First-principles data

CuRh2Se4 [Fd-3m] by r2SCAN meta-GGA => minimum over directions of the r2SCAN phonon-limited resistivity ρ at 300 K 216.05 μΩ cm, resistivity anisotropy ρ_max/ρ_min (r2SCAN) 1, ρph(77 K) from Ziman's formula with r2SCAN 37.79 μΩ cm, phonon-limited TCR at 300 K 0.357 % per K, Drude relaxation time at 300 K (r2SCAN) 5.9 fs, Drude plasma frequency calculated with r2SCAN 1.97 eV
LiMgPd2 [Fm-3m] by r2SCAN meta-GGA => minimum over directions of the r2SCAN phonon-limited resistivity ρ at 300 K 2.99 μΩ cm, resistivity anisotropy ρ_max/ρ_min (r2SCAN) 1, ρph(77 K) from Ziman's formula with r2SCAN 0.51 μΩ cm, r2SCAN phonon-limited TCR at 300 K 0.37 % per K, Drude relaxation time at 300 K (r2SCAN) 37.0 fs, Drude plasma frequency calculated with r2SCAN 6.64 eV
ThCu2Si2 [I4/mmm] by r2SCAN meta-GGA => minimum over directions of the r2SCAN phonon-limited resistivity ρ at 300 K 22.16 μΩ cm, resistivity anisotropy ρ_max/ρ_min (r2SCAN) 1.47, ρph(77 K) from Ziman's formula with r2SCAN 4.05 μΩ cm, r2SCAN phonon-limited TCR at 300 K 0.37 % per K, Drude relaxation time at 300 K (r2SCAN) 14.4 fs, Drude plasma frequency calculated with r2SCAN 3.70 eV
BaAl2Si2 [I4/mmm] by r2SCAN meta-GGA => minimum over directions of the r2SCAN phonon-limited resistivity ρ at 300 K 31.96 μΩ cm
Sc2PbTe [P-6m2] by r2SCAN meta-GGA => minimum over directions of the r2SCAN phonon-limited resistivity ρ at 300 K 33.45 μΩ cm, resistivity anisotropy ρ_max/ρ_min (r2SCAN) 1.6, ρph(77 K) from Ziman's formula with r2SCAN 5.66 μΩ cm, r2SCAN phonon-limited TCR at 300 K 0.36 % per K, Drude relaxation time at 300 K (r2SCAN) 23.2 fs, Drude plasma frequency calculated with r2SCAN 2.35 eV
Y2PSe [P4/mmm] by r2SCAN meta-GGA => minimum over directions of the r2SCAN phonon-limited resistivity ρ at 300 K 16.86 μΩ cm, resistivity anisotropy ρ_max/ρ_min (r2SCAN) 1.04, ρph(77 K) from Ziman's formula with r2SCAN 2.49 μΩ cm, r2SCAN phonon-limited TCR at 300 K 0.367 % per K, Drude relaxation time at 300 K (r2SCAN) 11.3 fs, Drude plasma frequency calculated with r2SCAN 5.00 eV
LaPtGe [I4_1md] by r2SCAN meta-GGA => minimum over directions of the r2SCAN phonon-limited resistivity ρ at 300 K 117.97 μΩ cm, resistivity anisotropy ρ_max/ρ_min (r2SCAN) 1.06, ρph(77 K) from Ziman's formula with r2SCAN 25.74 μΩ cm, r2SCAN phonon-limited TCR at 300 K 0.343 % per K, Drude relaxation time at 300 K (r2SCAN) 4.4 fs, Drude plasma frequency calculated with r2SCAN 3.03 eV
MgNi2Si2 [I4/mmm] by r2SCAN meta-GGA => minimum over directions of the r2SCAN phonon-limited resistivity ρ at 300 K 14.36 μΩ cm, resistivity anisotropy ρ_max/ρ_min (r2SCAN) 1.08, phonon-limited electrical resistivity at 77 K from the Ziman formula 2.24 μΩ cm, r2SCAN phonon-limited TCR at 300 K 0.379 % per K, Drude relaxation time at 300 K (r2SCAN) 10.7 fs, Drude plasma frequency calculated with r2SCAN 5.50 eV